First-principles data

Compound  Space group  Case  Functional  Remark  Result  experiment
Cu2IrHf3  P-3m1, #164  -  DFT (r2SCAN)  -  magnetic moment per atom 0.0 μ_B/atom  -
CuInPb2  Ccce  -  DFT (r2SCAN)  -  magnetic moment per atom 0.0 μ_B/atom  -
HgAg2SiS4  Pmn2_1, #31  -  DFT (r2SCAN)  -  per-axis rms displacement of Ag atoms from equilibrium at 298 K 0.190 Å; per-axis rms displacement of Hg atoms from equilibrium at 298 K 0.184 Å; per-axis rms displacement of Si atoms from equilibrium at 298 K 0.108 Å; per-axis rms displacement of S atoms from equilibrium at 298 K 0.133 Å  -
FeRu2(CO)6Cl6·2H2O  P21/c  -  r²SCAN+U+rVV10  -  minimum H–O interatomic distance 0.97 Å; minimum C–O interatomic distance 1.13 Å; minimum Ru–C interatomic distance 1.88 Å; minimum Fe–O interatomic distance 2.09 Å; minimum H–Cl interatomic distance 2.29 Å; minimum Ru–Cl interatomic distance 2.43 Å  -
InSiTe3  P-31m, #162  tellurium monovacancy (V_Te), at the defect's most favorable μ limit  r²SCAN+rVV10 with HSE06 band edges  -  formation energy with the Fermi level at midgap 1.45 eV  -
Cs2ReI5Br  I4mm  -  r²SCAN+rVV10  -  AFM–PM transition temperature TN 14 K; magnetic transition temperature (MFA) 36 K; Curie–Weiss θ -87 K; bandwidth of spin-wave excitations 11 meV; maximum magnon propagation speed 9.1 km s⁻¹  -
TlGaBr4  P21/c  -  r²SCAN+rVV10  -  CBM effective mass 1.50 m0  -
yttrium oxytungstate (Y2WO6)  P2_12_12_1, #19  zirconium at the yttrium position (Zr_Y), on the 4a site, fractional coordinates 0.02, 0.1, 0.47  r²SCAN with HSE06 band edges  further charges may be stable  PL FWHM (300 K, hole capture, initial charge 0) 0.67 eV  -
C16H6O8Pb2  C2/m, #12  chlorine at the oxygen position (Cl_O), 8j site at (0.2, 0.19, 0.79), in equilibrium with the host's decomposition products  r²SCAN+rVV10 with HSE06 band edges  -  formation energy with the Fermi level at midgap 2.51 eV  -
Al3Pt2  P-3m1, #164  -  AM05  -  a 4.202 Å; unit-cell edge length c 5.176 Å  a = 4.208, c = 5.172 Å (Ni2Al3 type)
C14 Al2Hf  P6_3/mmc, #194  -  DFT (r2SCAN)  -  CIELAB lightness L* 79; CIELAB a* (+ red, − green) -1; b* value 0.00; chroma C* 1  -
6-manganese tetraphosphide  -  -  DFT (r2SCAN)  -  E_above_hull 0.0 meV atom⁻¹; cohesive energy per atom 3.70 eV atom⁻¹; density 4.10 g/cc  density 4.07 g/cm³ (triclinic 6-layer (6L), 298 K, X-ray density)
HgAs2  C2/m, #12  -  r²SCAN+rVV10  -  electric field gradient (EFG) Vzz at arsenic nuclei -9.84 ×10²¹ V/m²; quadrupole asymmetry parameter for arsenic 0.50; size of the As NMR quadrupolar coupling CQ 74.0 MHz; highest NQR transition frequency for As 38.5 MHz  -
BaNb7O9  P4/mmm  at 600 K  DFT (r2SCAN)  metallic, and in good metals electrons carry most of the heat; by r2SCAN, their part is 20 W/(m K) at 300 K; the lattice part leaves out scattering by electrons, so may be too high  κ_lat 6.1 W/(m·K); isotopically pure lattice thermal conductivity 6.2 W/(m·K); lattice thermal conductivity at a grain size of 100 nm 5.1 W/(m·K); phonon thermal diffusivity Dph 2.0 mm²/s; constant-volume volumetric heat capacity ρc_v 3.02 MJ/(m³ K); heat-capacity-weighted anharmonic linewidth-to-frequency ratio in percent 1.5  -
Sc3Mg5  I4/mmm, #139  -  PET-OMAD-S (machine-learned potential)  without LO-TO splitting  top zone-centre optical mode 258 cm^-1  -
V2LaO6  C2/m, #12  (010)-plane biaxial strain: +1.5%  hybrid DFT (HSE06)  -  magnetic moment per atom 0.1 μ_B/atom  -
Si3C2Sn  P3m1  -  DFT (LDA)  doubtful: it includes the strain energy of another functional's geometry  formation enthalpy 0.5 eV atom⁻¹  -
SiAs2Se5  P-1, #2  -  r²SCAN+rVV10  -  V/N 27 Å³/atom  -
LaPd2Au3  Imm2  -  DFT (r2SCAN)  -  resistivity–mean free path product along the worst axis 50.1 ×10⁻¹⁶ Ω m²  -
Zn5MgS4Se2  P3m1, #156  4 GPa  G0W0+BSE  -  index of refraction at 589 nm (excitons included) 2.425  -
InAuSe2  I-42m, #121  -  r²SCAN and r²SCAN+rVV10  signs depend on the cell's orientation  Pockels coefficient r41 2.89 pm/V; Pockels coefficient r63 1.58 pm/V  -
cesium hexafluorotitanate(IV) (Cs2TiF6)  P-3m1, #164  -  r²SCAN shifted to the HSE06 gap  -  direct optical absorption onset E_onset at 1 μm⁻¹ 7.23 eV; calculated E_onset − Eg 0.02 eV; direct optical absorption onset E_onset at 10 μm⁻¹ 7.43 eV; absorption coefficient at 589 nm from direct transitions 0.00 per μm; photovoltaic efficiency limit of a 0.5 μm film from direct optical transitions 0.0 %  -
Mg3CuO4  Pm-3m  -  r²SCAN+rVV10  -  average DOS within approximately ±0.4 eV of the Fermi level 0.168 states/eV per atom  -
Bi3NbO7  P-1  (01-2) surface  r²SCAN+rVV10  perhaps lowered by a distortion  surface energy 0.7 J/m^2  -
GaMn6CrN2  P4/mmm, #123  -  DFT (r2SCAN)  -  intraband plasma frequency 3.10 eV; square root of the mean-square Fermi velocity 3.88 ×10⁵ m/s; resistivity–mean free path product (ρλ) 21.8 ×10⁻¹⁶ Ω m²; lowest free-carrier plasma energy 2.54 eV; plasma frequency along the direction where it is highest 3.35 eV; ρ × λ (best axis) 18.7 ×10⁻¹⁶ Ω m²  -
Fe2ZnF6  P4_2/mnm, #136  -  hybrid DFT (HSE06)  -  max abs(m) in Fe atomic spheres 3.47 μ_B  -
alpha-SnF2  C2/c  -  r²SCAN + spin-orbit coupling  -  spin splitting ΔEVB 0.00 meV; spin-splitting parameter α of the valence band 0.00 eV Å; magnitude of the conduction-band spin splitting 0.00 meV; spin-splitting strength α in the conduction band 0.00 eV Å  -
AlBiS  C2/m, #12  -  r²SCAN+rVV10  -  spectral width of the hyperbolic regime 2.38 eV; mean imaginary part of the interband dielectric function from 800 to 2500 nm 0.96  -
ZrSeS  P3m1, #156  -  r²SCAN+rVV10 and r²SCAN  -  average longitudinal optical (LO) phonon energy 31 meV  -
Sn3Au2Ba3  Cmcm, #63  -  DFT (r2SCAN)  -  calculated bandgap energy 0.0 eV  -
MgCuNaF6  P312, #149  -  DFT (r2SCAN)  -  size of the Cu NMR quadrupolar coupling CQ 0.617 MHz; highest NQR transition frequency for Cu 0.308 MHz; electric field gradient (EFG) Vzz at magnesium nuclei 0.73 ×10²¹ V/m²; quadrupole asymmetry parameter for magnesium 0.00; size of the Mg NMR quadrupolar coupling CQ 3.52 MHz; highest NQR transition frequency for Mg 1.06 MHz  -
MnCuP2S6  C2, #5  -  r²SCAN+rVV10  -  bulk modulus K 33 GPa  -